First-principles data

Task: estimate the PBEsol result for cobalt tantalate [C2/m, monoclinic] (remark: another spin order may be lower).
Answer: net magnetisation per formula unit 3.00 μB

Task: estimate the PBEsol result for Co4Fe3Ni [P-4m2] (remark: another spin order may be lower).
Answer: net magnetisation per formula unit 14.40 μB

Q: What does r²SCAN give for RhMnP [Pnma, orthorhombic]?
A: The net magnetisation per formula unit is 3.31 μB.

Q: What does r2SCAN+U+rVV10 give for IrRuO₅ [P2₁/c, monoclinic]?
A: The net magnetisation per formula unit is 0.00 μB.

Q: What does r²SCAN give for PtTi₂Si₂ [C2/m, monoclinic]?
A: The net magnetisation per formula unit is 0.00 μB.

Q: What does r²SCAN give for MnBaSe₂O₇ [Ama2, orthorhombic]?
A: The net magnetisation per formula unit is 0.00 μB.

Task: estimate the r²SCAN result for MnBe [Pm-3m].
Answer: net magnetisation per formula unit 2.77 μB

Q: What does r2SCAN+rVV10 give for Au₂SbO₃ [P1̄, triclinic] (remark: the magnetic order is undecided)?
A: The net magnetisation per formula unit is 0.07 μB.

Q: What does r2SCAN+rVV10 give for KZnCO₃F [P6̄c2, hexagonal]?
A: The net magnetisation per formula unit is 0.00 μB.

Task: estimate the r²SCAN result for MgZn4Se5 [I-4].
Answer: net magnetisation per formula unit 0.00 μB

Task: estimate the r2SCAN+rVV10 result for Bi₃AcK₃CsS₈ [R3̄m, rhombohedral].
Answer: net magnetisation per formula unit 0.00 μB

Task: estimate the r2SCAN+U result for ScFeSrO₄ [C2/m, monoclinic].
Answer: net magnetisation per formula unit 0.00 μB

Task: estimate the LDA result for MnZr₆Te₂ [P6̄2m, hexagonal].
Answer: net magnetisation per formula unit 1.43 μB

Task: estimate the r²SCAN result for YIr2P [Pnma].
Answer: net magnetisation per formula unit 0.00 μB

Q: What does PBE give for Al₃LaLi [I4̄m2, tetragonal]?
A: The net magnetisation per formula unit is 0.00 μB.

Q: What does PBEsol give for Ni₄Ti₂P₃ [Amm2, orthorhombic]?
A: The net magnetisation per formula unit is 0.00 μB.

Q: What does r²SCAN give for Th2Hf2GeSb [I4mm]?
A: The net magnetisation per formula unit is 0.00 μB.

Task: estimate the r²SCAN result for Sc₂Si [Pnma, orthorhombic].
Answer: net magnetisation per formula unit 0.00 μB

Task: estimate the r²SCAN result for calcium perrhenate [P4/nnc, tetragonal].
Answer: net magnetisation per formula unit 0.00 μB

Q: What does r²SCAN give for AgCuNd [C2/m, monoclinic] (remark: 4f moments left out)?
A: The net magnetisation per formula unit is 0.00 μB.

Task: estimate the r2SCAN+rVV10 result for Cd₂MgSe₃ [Cmc2₁, orthorhombic].
Answer: net magnetisation per formula unit 0.00 μB

Q: What does LDA give for InGdBa₂Se₅ [Cmc2₁, orthorhombic] (remark: in its own antiferromagnetic order)?
A: The net magnetisation per formula unit is 0.00 μB.

Task: estimate the PBE result for NiPtCoMn [Pmmm, orthorhombic] (remark: another spin order may be lower).
Answer: net magnetisation per formula unit 5.62 μB

Q: What does r2SCAN+D4 give for inverse spinel magnesium ferrite [Imma, orthorhombic]?
A: The net magnetisation per formula unit is 0.00 μB.

Task: estimate the r²SCAN result for NiCu₂SrF₈ [P2/m, monoclinic] (remark: not the ground state).
Answer: net magnetisation per formula unit 4.00 μB

Q: What does HSE06 give for Ga₈As₇P [F4̄3m, cubic]?
A: The net magnetisation per formula unit is 0.00 μB.

Q: What does r²SCAN give for Al₂CdAu₂ [P4̄m2, tetragonal]?
A: The net magnetisation per formula unit is 0.00 μB.

Q: What does r2SCAN+rVV10 give for Ba₂Si₅N₈ [Pmn2₁, orthorhombic]?
A: The net magnetisation per formula unit is 0.00 μB.

Q: What does r²SCAN give for NaCu3Fe4O12 [Im-3]?
A: The net magnetisation per formula unit is 12.24 μB.

Q: What does r²SCAN give for IrP₃H₆ [P3̄1m, trigonal]?
A: The net magnetisation per formula unit is 0.00 μB.

Q: What does r2SCAN+U give for ZrRhMnO₅ [P2₁/c, monoclinic]?
A: The net magnetisation per formula unit is 0.00 μB.

Task: estimate the r²SCAN result for BeSiO3 [R-3c].
Answer: net magnetisation per formula unit 0.00 μB